Task: estimate the r2SCAN result for Ca2CoPt3Ge4 (calcium cobalt platinum germanide) in No. 115.
Answer: unit cell volume 182.5 Å³, number of atoms in the cell 10 and volume per atom 18.25 Å³

Task: estimate the r2SCAN result for Lu10Mn12CuC18 in R3m.
Answer: unit cell volume (hexagonal axes) 1503 Å³ and number of atoms in the cell 123

Task: estimate the LDA result for 12H-cadmium iodide in No. 164.
Answer: unit cell volume (18 atoms) 599.1 Å³

Task: estimate the PBEsol result for Y3Hf2ZrP6 in C2/m.
Answer: unit cell volume (24 atoms) 468.1 Å³

Task: estimate the SevenNet-0 (machine-learned potential) result for KAlMo2O8 in P-3m1.
Answer: unit cell volume (Z = 1) 203.3 Å³

Task: estimate the r2SCAN result for AuCu3-type YSn3 in Pm-3m.
Answer: unit cell volume 103.5 Å³ and number of atoms in the cell 4

Task: estimate the LDA result for HfZr3SSe7 in P3m1.
Answer: unit cell volume 275.0 Å³ and number of formula units Z 1

Q: What does PBEsol give for HfTiGe2O8 in No. 82?
A: The unit cell volume is 235.3 Å³, the number of formula units Z is 2 and the volume per atom is 9.804 Å³.

Task: estimate the r2SCAN result for LaFe12B6 (lanthanum iron boride) in No. 166.
Answer: unit cell volume (hexagonal axes, 57 atoms) 610.5 Å³

Task: estimate the HSE06+D3 result for Sn2H6Cl5SeTa in No. 36.
Answer: unit cell volume 1403 Å³, number of atoms in the cell 60 and volume per atom 23.39 Å³

Task: estimate the PBEsol result for Fr2NaLiTe2 (francium sodium lithium telluride) in No. 115.
Answer: unit cell volume 226.8 Å³ and number of formula units Z 1

Task: estimate the r²SCAN+rVV10 result for Li2MgGeTe4 in I-42m.
Answer: unit cell volume (16 atoms) 486.4 Å³

Task: estimate the MACE-MPA-0+D3(BJ) (machine-learned potential) result for CsNa2CuO2 (cesium sodium copper oxide) in No. 69.
Answer: unit cell volume (24 atoms) 420.5 Å³

Q: What does PET-OMat-S (machine-learned potential) give for the Cr-Pt compound Cr3Pt5 in No. 65?
A: The unit cell volume is 237.4 Å³ and the number of atoms in the cell is 16.

Q: What does vdW-DF-cx give for CsAu2Cl2I in No. 11?
A: The unit cell volume is 358.0 Å³, the number of formula units Z is 2 and the volume per atom is 29.83 Å³.

Task: estimate the r2SCAN result for the Y-Rh-Ir compound Y5Rh4Ir in No. 123.
Answer: unit cell volume 199.4 Å³ and number of atoms in the cell 10